Simulation summary

orthorhombic HgMg<sub>2</sub>Te<sub>3</sub> [Fdd2], temperature: 900, bands: hse06, carriers: holes, doping: 19 by perturbation theory (r2SCAN) -> electronic permittivity, as AMSET was given it 6.6
MgSb2 [I4122], temperature: 600, bands: hse06, carriers: holes, doping: 19 by perturbation theory (r2SCAN) -> electronic permittivity, as AMSET was given it 13.8